Computed values

r²SCAN gives AgAl7 [P-1] a volume-normalised absorption cross-section of a small spherical particle in water over 400–700 nm of 4.4 μm²/μm³ and a volume-normalised absorption cross-section of a small spherical particle in water over 700–1350 nm of 1.2 μm²/μm³.
r²SCAN gives MgZr2Nb [C2/m] a Zr 4d partial density of states at the Fermi level per eV per Zr atom of 1.00 and a Nb 4d partial density of states at the Fermi level per eV per Nb atom of 0.71.
dielectric-dependent PBE0 gives amorphous Sc0.8Ta0.2O1.7 on InSb (remark: a learned potential made the glass; this method failed its lab check) a calculated gate dielectric bandgap of 5.775 eV.
r2SCAN+rVV10 gives NdSb2 [Cmce] a mean atomic volume of 29.3 Å3/atom.
r2SCAN+U+rVV10 predicts that CuGeO3 [C2/m] has a main component V_zz of the EFG tensor at Cu of -15.2 ×10²¹ V/m², an electric field gradient asymmetry η at the copper nucleus of 0.12, an absolute value of eQV_zz/h at the copper nucleus of 81.0 MHz, a frequency of the uppermost Cu NQR line of 40.6 MHz, a main component V_zz of the EFG tensor at Ge of 3.30 ×10²¹ V/m² and an electric field gradient asymmetry η at the germanium nucleus of 0.54.
r2SCAN+rVV10 gives Fm-3m SnTe(100) on I4/mmm Ba3In2O6(001) a separation work of 0.593 J/m², a minimum interfacial distance of 2.16 Å and a potential step due to the interface dipole of 1.83 eV.
r²SCAN gives CuIrS2 [C2/m] a modulus of rigidity of 45.3 GPa, an E-modulus of 121 GPa, a Poisson's ratio of 0.34, a density of 7.96 g/cm3, a bulk modulus of 116 GPa and a universal anisotropy of 1.2.
r2SCAN+U shifted to the HSE06 gap predicts that K3CaCr2O8H [C2/m] has a long-wavelength index of refraction of 1.79, a high-frequency relative permittivity of 3.21, a n(589 nm) of 1.85, an optical anisotropy Δn in the long-wavelength limit of 0.075, a Δn at 589 nm of 0.094 and a direct absorption onset at α = 1 μm⁻¹ of 2.51 eV.
r2SCAN+rVV10 predicts that Ba3InAs3 [Cmce] has a DOS-weighted average of E − E_VBM over occupied As 4s states of -9.43 eV, a number of 4p electrons per arsenic atom in filled states of 4.6 and a DOS-weighted average of E − E_VBM over occupied As 4p states of -1.21 eV.
r²SCAN predicts that Cu3Nb2O8 [P-1] (at 300 K) has a frequency below which phonons contribute 50% of κ_L of 53 cm-1 and a frequency below which phonons contribute 90% of κ_L of 234 cm-1.
r²SCAN predicts that Ta4VMo3 [Pmmm] has a log-log slope of magnetic moment versus volume of 3.57 and a bulk modulus of 211 GPa.
PBEsol+DMFT predicts that TiSiC2 [R3m] (at 1.5 GPa) has a maximum long-time d-shell magnetic moment in the paramagnetic phase of 0.037 Bohr magnetons and a largest instantaneous d-shell magnetic moment of 1.465 Bohr magnetons.
r2SCAN+SOC gives Zr4VZn3 [P4/mmm] a m_orb(V) for M ∥ c of -0.045 Bohr magnetons and a m_orb(V) for M ∥ a of -0.038 Bohr magnetons.
r2SCAN with HSE06 band edges gives Zr5Si3 on Si(110), with As segregated at the interface (remark: this method failed its lab check) an electron Schottky barrier of 0.32 eV and a hole Schottky barrier of 0.80 eV.
r²SCAN predicts that Y2HfIr4Ga3 [P-4m2] has a single-crystal elastic constant C11 of 181 GPa, a single-crystal elastic constant C12 of 111 GPa, a single-crystal elastic constant C13 of 130 GPa, a single-crystal elastic constant C33 of 231 GPa and a single-crystal elastic constant C66 of 69.6 GPa.
r²SCAN predicts that Rh4AuIn5 [P4/mmm] has an unscreened free-electron (Drude) plasma energy of 5.08 eV, a minimum principal-axis bare plasma energy ħω_p,min of 4.91 eV, a ħω of the lowest plasmon of 12.92 eV, a Q_LSP (−ε′/ε″) at 633 nm of 0.18, a solar absorptivity of the opaque material of 40 % and a fraction of daylight transmitted by a 10-nm-thick film of 31 %.
r²SCAN predicts that Ca2UPuP4 [P2/m] has a magnetization of 0.36 T and a spin polarisation at the Fermi level of 100 %.
r²SCAN predicts that Dy5B2C5 [P4/ncc] has a bulk modulus B of 119 GPa.
HSE06 gives CrVO2Br2 [Pmm2] a calculated E_g of 2.40 eV.
r²SCAN gives N on O's site next to Ta on Zr's site in monoclinic ZrO2 [P21/c] a minimum energy found with respect to the nearest pair for charge 0 and defect–defect distance 4.63 Å of 0.33 eV and a minimum energy found with respect to the nearest pair for charge 0 and defect–defect distance 4.94 Å of 0.35 eV.
r2SCAN+U+rVV10 and HSE06 predicts that MnBr2 [P-3m1] has a high-frequency relative permittivity of 3.68, an ionic part of the relative permittivity of 3.56, an optical index n of 1.92, a birefringence δ of 0.154, a reflectance in the transparent region below the gap of 0.099 and a clamped-ion polarisability of 9.07 Å³ per formula unit.
r²SCAN gives Pr2Cu5Al5 [Pmmm] a density of 6.02 g/cm3, an E_hull (compound itself excluded from the hull) of -11 meV per atom and a N(E_F) of 0.30 per eV per atom.
BEEF-vdW predicts that SiSb4Se7 [P-3m1] has a ΔE_f of -0.19 eV/atom.
r²SCAN gives Sr3Hf2ZrAs6 [C2/m] a single-crystal elastic constant C44 of 61.6 GPa, a single-crystal elastic constant C55 of 61.3 GPa, a single-crystal elastic constant C66 of 50.0 GPa, a single-crystal elastic constant C15 of -20.7 GPa, a single-crystal elastic constant C25 of 20.7 GPa and a single-crystal elastic constant C35 of 0.1 GPa.